crystal; space group; functional; result; measured
trigonal Pu2SrCs3Br9; P-3m1; r²SCAN+rVV10; "ΔE_hull 48 meV/atom; atomisation energy per atom 3.67 eV per atom; DOS at the Fermi level 0.04 per eV per atom; Sommerfeld parameter γ from the bare DOS at EF 1.3 mJ/(mol K²); D_calc 4.61 g/cc; ΔEf with SOC -1.953 eV per atom"; -
tetragonal Mg2Ge; P4/nmm; DFT (PBEsol); third-law entropy at 298.15 K 100.29 J/(mol K); Mg2Ge (Fm-3m): standard entropy = 20.67 cal/(mol K) (298 K)
tetragonal PtIrFe2; I4/mmm; r2SCAN meta-GGA; "ΔE_hull 5 meV/atom; atomisation energy per atom 5.80 eV per atom; DOS at the Fermi level 0.51 per eV per atom; Sommerfeld parameter γ from the bare DOS at EF 4.80 mJ/(mol K²); D_calc 15.24 g/cc; ΔEf with SOC -0.255 eV per atom"; -
Nb3Se; Pm-3n; PBEsol+DMFT; linear specific heat coefficient γ 7.276 mJ/(mol K²); -